Simulation summary

Q: What does r2SCAN give for cubic Zr₃Al₃C (zirconium aluminum carbide) [Fd-3m, cubic]?
A: The electrons per atom (filled shells, Zr 4d) is 3.0, the band centre from the Fermi level (filled shells, Zr 4d) is -2.00 eV, the electrons per atom (filled shells, Al 3p) is 2.3, the electrons per atom (filled shells, C 2p) is 3.2 and the band centre from the Fermi level (filled shells, C 2p) is -2.88 eV.

Task: estimate the r2SCAN result for monoclinic K₃PaV₂O₈ (potassium protactinium vanadium oxide) [C2/m, monoclinic].
Answer: electrons per atom (filled shells, K 3p) 6.0, band centre from the valence band top (filled shells, K 3p) -14.59 eV, electrons per atom (filled shells, Pa 6d) 1.6, band centre from the valence band top (filled shells, Pa 6d) -5.75 eV, electrons per atom (filled shells, Pa 5f) 1.5 and band centre from the valence band top (filled shells, Pa 5f) -4.55 eV

Q: What does r2SCAN give for monoclinic In₁₅SnO₂₄ (indium tin oxide) [C2, monoclinic]?
A: The electrons per atom (filled shells, Sn 5p) is 0.9, the band centre from the Fermi level (filled shells, Sn 5p) is -6.61 eV, the electrons per atom (filled shells, O 2p) is 4.9 and the band centre from the Fermi level (filled shells, O 2p) is -5.14 eV.

Q: What does r2SCAN give for tetragonal HfTi₂AuC (hafnium titanium gold carbide) [P4/mmm, tetragonal]?
A: The electrons per atom (filled shells, Hf 5d) is 3.1, the band centre from the Fermi level (filled shells, Hf 5d) is -2.85 eV, the electrons per atom (filled shells, Ti 3d) is 2.8, the band centre from the Fermi level (filled shells, Ti 3d) is -2.12 eV, the electrons per atom (filled shells, Au 5d) is 9.5 and the band centre from the Fermi level (filled shells, Au 5d) is -5.09 eV.

Task: estimate the r2SCAN result for Nb2Pd9Te [P4/mmm].
Answer: electrons per atom (filled shells, Nb 4d) 3.9, band centre from the Fermi level (filled shells, Nb 4d) -3.66 eV, electrons per atom (filled shells, Pd 4d) 9.2, band centre from the Fermi level (filled shells, Pd 4d) -3.53 eV, electrons per atom (filled shells, Te 5s) 1.8 and band centre from the Fermi level (filled shells, Te 5s) -12.19 eV

Q: What does r2SCAN give for VCrCoGa [F-43m]?
A: The electrons per atom (filled shells, Ga 4s) is 1.2, the band centre from the Fermi level (filled shells, Ga 4s) is -7.76 eV, the electrons per atom (filled shells, Ga 4p) is 2.7 and the band centre from the Fermi level (filled shells, Ga 4p) is -3.65 eV.

Task: estimate the r2SCAN result for Zr4SiC2 [Cmcm].
Answer: electrons per atom (filled shells, Zr 4d) 2.9, band centre from the Fermi level (filled shells, Zr 4d) -2.39 eV, electrons per atom (filled shells, Si 3p) 3.1, band centre from the Fermi level (filled shells, Si 3p) -2.65 eV, electrons per atom (filled shells, C 2p) 3.3 and band centre from the Fermi level (filled shells, C 2p) -2.90 eV

Task: estimate the r2SCAN result for tetragonal BaScSi (barium scandium silicide) [P4/nmm, tetragonal].
Answer: electrons per atom (filled shells, Ba 5p) 6.0, band centre from the Fermi level (filled shells, Ba 5p) -14.40 eV, electrons per atom (filled shells, Sc 3d) 1.9, band centre from the Fermi level (filled shells, Sc 3d) -1.74 eV, electrons per atom (filled shells, Si 3p) 3.8 and band centre from the Fermi level (filled shells, Si 3p) -2.10 eV

Q: What does r2SCAN+rVV10 give for tetragonal sulfuryl difluoride [P4₁2₁2, tetragonal]?
A: The electrons per atom (filled shells, S 3p) is 1.3, the band centre from the valence band top (filled shells, S 3p) is -5.69 eV, the electrons per atom (filled shells, O 2p) is 4.7, the band centre from the valence band top (filled shells, O 2p) is -1.81 eV, the electrons per atom (filled shells, F 2p) is 5.4 and the band centre from the valence band top (filled shells, F 2p) is -4.44 eV.

Task: estimate the r2SCAN+U result for trigonal KTlUI₆ (potassium thallium uranium iodide) [P-31c, trigonal].
Answer: electrons per atom (filled shells, K 3p) 6.0, band centre from the valence band top (filled shells, K 3p) -13.22 eV, electrons per atom (filled shells, Tl 6s) 2.0, band centre from the valence band top (filled shells, Tl 6s) -3.72 eV, electrons per atom (filled shells, Tl 6p) 0.9 and electrons per atom (filled shells, U 6d) 2.4

Task: estimate the r2SCAN result for monoclinic CaGeP₂O₈ [C2/m, monoclinic].
Answer: electrons per atom (filled shells, O 2p) 5.1 and band centre from the valence band top (filled shells, O 2p) -3.05 eV

Task: estimate the r2SCAN result for Pd2Pt6In [P42/mnm].
Answer: electrons per atom (filled shells, In 5p) 2.1 and band centre from the Fermi level (filled shells, In 5p) -4.41 eV